Computed values

Compound & Space group & Functional & Result \\
\hline
barium monofluorophosphate & P2₁/c & r2SCAN & bulk modulus B0 54 GPa \\
mercury selenide & I4̄3m & r2SCAN+rVV10 & density of states N(E) averaged over approximately EF ± 0.2 eV 0.128 states/eV per atom \\
FrNa₂NbS₄ & I4̄2m & r2SCAN+rVV10 & E_hull 29 meV/atom; ρ 3.44 g/cc; spin-orbit-corrected formation energy per atom -1.336 eV/atom \\
FeCl6 & P-1 & HSE06 & calculated band-gap energy 1.12 eV \\